Simulation summary

* Cs₂LiVS₄ [Fddd], (100) face, 7.3 Å film: DFT (PBEsol) surface electron affinity (EA) 3.85 eV